Calculated properties

rVV10 gives bismuth trifluoride (BiF3) [Cmcm] a lowest optical phonon frequency at Γ (imaginary shown as negative) of 44.45 cm⁻¹.